First-principles data

tetragonal PdPtCuAu (P4mm) | r2SCAN | energy above hull: 43 meV/atom | cohesive energy: 4.38 eV/atom | states at Fermi level: 0.59 per eV per atom | unenhanced Sommerfeld coefficient: 5.56 mJ/(mol K²) | density: 15.78 g/cm³ | formation energy with spin-orbit coupling: -0.108 eV/atom
tetragonal Mg₂Zr₂Zn (I4/mmm) | r2SCAN | energy above hull: 28 meV/atom | cohesive energy: 3.36 eV/atom | states at Fermi level: 0.59 per eV per atom | unenhanced Sommerfeld coefficient: 7.00 mJ/(mol K²) | density: 4.77 g/cm³
YSc3Hf (Pmma) | r2SCAN | energy above hull: 108 meV/atom | cohesive energy: 4.41 eV/atom | states at Fermi level: 1.23 per eV per atom | unenhanced Sommerfeld coefficient: 14.55 mJ/(mol K²) | density: 5.29 g/cm³ | formation energy with spin-orbit coupling: 0.105 eV/atom
RhZnAl4 (I41/amd) | r2SCAN | energy above hull: 65 meV/atom | cohesive energy: 3.95 eV/atom | states at Fermi level: 0.37 per eV per atom | unenhanced Sommerfeld coefficient: 5.16 mJ/(mol K²) | density: 4.51 g/cm³